Calculated properties

compound & symmetry & method & result \\
\hline
La2SnO2S3 & Pnma, orthorhombic & r2SCAN meta-GGA & s11(0 K) 8.42 1/TPa; s22(0 K) 12.3 1/TPa; s33(0 K) 9.66 1/TPa; s12(0 K) -3.28 1/TPa; s13(0 K) -0.92 1/TPa; s23(0 K) -3.53 1/TPa \\
α-Sc & - & r2SCAN meta-GGA & combined compliance S11 + S12 (0 K) 7.22 1/TPa; s13(0 K) -1.40 1/TPa; s33(0 K) 8.97 1/TPa \\
CaV4O9 & P4/n, tetragonal & r2SCAN+U & combined compliance S11 + S12 (0 K) 4.47 1/TPa; s13(0 K) -2.71 1/TPa; s33(0 K) 22.0 1/TPa \\